Calculated properties

r²SCAN+rVV10 run on BaCdSbF (No. 129) finished: electron band mass = 0.21 m_0